DFT results

Q: What does r²SCAN give for In3P2As (space group Cc)?
A: The shortest distance between two atoms is 2.556 Å.